First-principles data

monoclinic hafnium oxide, O monovacancy neighboring a W-on-Hf substitution by HSE06 hybrid DFT (remark: another spin is within 0.1 eV) -> total spin moment for q = +2 2 μB, total spin moment for q = -2 2 μB